| Compound | experimental value | Method | Remark | Result |
|---|---|---|---|---|
| rhombohedral Ti2O3(0001)/cubic CdSe(110) Schottky contact, lattice match 2 | - | r2SCAN+rVV10 with HSE06 band edges | this method failed a lab check: a barrier's change between two metals on one substrate | electron injection barrier -0.196 eV; hole injection barrier 1.59 eV |
| tetragonal Ta2B(001)/tetragonal LaOF(001) Schottky contact | - | r2SCAN+rVV10 with HSE06 band edges | this method failed a lab check: a barrier's change between two metals on one substrate | electron injection barrier 2.86 eV; hole injection barrier 3.54 eV |
| Cu/ZnS(001) stack | Cu on ZnS: Schottky barrier for electrons 1.75 eV (300 K, vacuum cleaved, photoresponse) | r2SCAN with HSE06 band edges | this method failed a lab check: a barrier's change between two contacts on one III–V crystal; this method failed a lab check: a barrier's change between two nitrides or other such compounds on Si or Ge | electron injection barrier 1.45 eV; hole injection barrier 1.91 eV |
| cubic TiN(100)/α-CdP2(100) Schottky contact | - | r2SCAN+rVV10 with HSE06 band edges | this method failed a lab check: a barrier's change between two metals on one substrate | electron injection barrier 0.66 eV; hole injection barrier 1.46 eV |
| Nb3Sb/AlGaN2(10-10) stack | - | r2SCAN with HSE06 band edges | this method failed its lab check | electron injection barrier 1.71 eV; hole injection barrier 2.47 eV |
| hexagonal Cr2AlC(10-10)/orthorhombic BaMgF4(010) Schottky contact | - | r2SCAN+rVV10 with HSE06 band edges | this method failed a lab check: a barrier's change between two metals on one substrate | electron injection barrier 3.64 eV; hole injection barrier 5.83 eV |
| La5Si3 on Si(001), with segregated O | - | r2SCAN with HSE06 band edges | this method failed its lab check | electron injection barrier 0.22 eV; hole injection barrier 0.90 eV |
| hexagonal Y5Ge3(0001)/SiO2(101) [I-42d] Schottky contact | - | r2SCAN+rVV10 with HSE06 band edges | this method failed a lab check: a barrier's change between two metals on one substrate | electron injection barrier 1.32 eV; hole injection barrier 6.51 eV |
| cubic HfN(100)/perovskite YScO3(001) Schottky contact | - | r2SCAN+rVV10 with HSE06 band edges | this method failed a lab check: a barrier's change between two metals on one substrate | electron injection barrier 2.01 eV; hole injection barrier 4.29 eV |
| film of Mo(110) on rutile-structured MgF2(100) | - | r2SCAN+rVV10 with HSE06 band edges | - | electron injection barrier 2.68 eV |
| film of Pt(001) on monoclinic tungsten trioxide-structured WO3(001) | - | r2SCAN+rVV10 with HSE06 band edges | - | electron injection barrier 0.279 eV |
| monoclinic TaTe2(20-1)/cubic MgAl2O4(111) Schottky contact | - | r2SCAN+rVV10 with HSE06 band edges | this method failed a lab check: a barrier's change between two metals on one substrate | electron injection barrier 5.66 eV; hole injection barrier 1.61 eV |